| Formula | Space group | Functional | dc resistivity ρ at T = 600 K (DMFT) [μΩ cm] | S(600 K) from paramagnetic DMFT [μV K⁻¹] |
|---|---|---|---|---|
| CoFeMn6 | P4/mmm, tetragonal | r²SCAN+DMFT at 600 K with a fixed double counting, paramagnetic, with an assumed rate for phonons | 85 | 1 |